Calculations on AgAuS in #11 with r2SCAN + spin-orbit coupling (remark: The undoped crystal's own electrons and holes change the coefficient by 10 μV/K or more up to 10¹⁸ per cm³ at 600 K and up to 10¹⁹ at 900 K, and the second set's often at heavier doping and lower temperature too. Those values, of which some even have their sign reversed, hang on the gap, and on giving electrons and holes the same relaxation time. r2SCAN usually makes a gap too narrow. HSE06 gives these bands a gap of 0.75 eV) yield a undoped conductivity over relaxation time (best conducting, 300 K) of 0.0023 ×10¹⁸ per Ω m s, a undoped conductivity over relaxation time (best conducting, 600 K) of 0.20 ×10¹⁸ per Ω m s, a undoped conductivity over relaxation time (best conducting, 900 K) of 1.1 ×10¹⁸ per Ω m s, a undoped conductivity over relaxation time (second, 300 K) of 0.0010 ×10¹⁸ per Ω m s, a undoped conductivity over relaxation time (second, 600 K) of 0.12 ×10¹⁸ per Ω m s and a undoped conductivity over relaxation time (second, 900 K) of 0.79 ×10¹⁸ per Ω m s.